Calculated properties

pyrochlore Ir2La2O7, nitrogen substituting for oxygen (NO) (next to 4 La), sublattice concentration 1/28 / r2SCAN+D3(BJ) / substitutional energy 4.8 eV
ZrSe2 (P4/nmm), Bi substituting for Se (8-fold site), 1 in 16 / hybrid DFT (HSE06) (remark: doubtful: it includes the strain energy of another functional's geometry) / substitutional energy 3.0 eV
N4Nb2WZr (P3m1), molybdenum substituting for niobium (MoNb) (site 1 of 2), sublattice concentration 1/8 / DFT (r2SCAN) / substitutional energy 1.8 eV
AlLa3MnS7 (P63), lutetium substituting for lanthanum (LuLa), sublattice concentration 1/6 / r2SCAN+rVV10 (remark: not the ground state; doubtful: it includes the strain energy of another functional's geometry) / substitutional energy 0.9 eV
In2GaP3 (Pmn21), Ge substituting for Ga, 1 in 4 / MACE-MPA-0 (machine-learned potential) / substitutional energy 1.2 eV
pentavanadium octasulfide (C2/m), indium substituting for vanadium (In_V) (site 3 of 3), sublattice concentration 1/10 / MACE-MPA-0 (machine-learned potential) / substitutional energy 2.3 eV
AlLa3O6 (Cmc21), phosphorus substituting for oxygen (PO) (site 3 of 4), sublattice concentration 1/24 / SevenNet-l3i5 (machine-learned potential) / substitutional energy 6.0 eV
Al2SrTe4 (Cccm), germanium substituting for aluminum (GeAl), sublattice concentration 1/8 / PET-MAD-S 1.6+D3(BJ) (machine-learned potential) / substitutional energy 1.7 eV
L12 Rh3Ta, lead substituting for tantalum (PbTa), sublattice concentration 1/8 / rMS-RPBEl (remark: doubtful: it includes the strain energy of another functional's geometry) / substitutional energy 2.7 eV
C15 TaV2, zirconium substituting for tantalum (Zr_Ta), sublattice concentration 1/8 / DFT-PBEsol / substitutional energy 0.6 eV
Pd6Sb4Sr (P-6m2), potassium substituting for strontium (KSr), sublattice concentration 1/6 / DFT-PBEsol / substitutional energy 1.6 eV
Cd2SeTe5Zn4 (P1), antimony substituting for zinc (SbZn) (site 1 of 4), sublattice concentration 1/8 / DFT (r2SCAN) / substitutional energy 2.5 eV
Co3Ir3NbW (Amm2), ruthenium substituting for iridium (RuIr) (site 1 of 2), sublattice concentration 1/12 / MACE-MPA-0 (machine-learned potential) / substitutional energy 0.4 eV
delafossite copper indium oxide, sulfur substituting for oxygen (SO), sublattice concentration 1/14 / MACE-MPA-0 (machine-learned potential) / substitutional energy 2.4 eV
chalcopyrite CuAlSe2 (I-42d), As substituting for Cu, 1 in 10 / DFT-PBEsol / substitutional energy 2.3 eV
BaBi4O6Cl2 (I4/mmm), S substituting for Cl, 1 in 4 / r2SCAN+D3(BJ) / substitutional energy 1.8 eV